Calculated properties

| Formula | Space group | Theory | Unscreened Drude plasma energy [eV] | Smallest eigenvalue of the unscreened plasma frequency tensor [eV] | Lowest-energy plasmon [eV] | Plasmonic quality factor −ε1/ε2 at 633 nm | Solar absorptivity of the opaque material [%] | Daylight transmission at 10 nm thickness [%] |
|---|---|---|---|---|---|---|---|---|
| NiCaNa | P-3m1 | r²SCAN | 4.23 | 3.52 | 6.44 | 0.66 | 37 | 53 |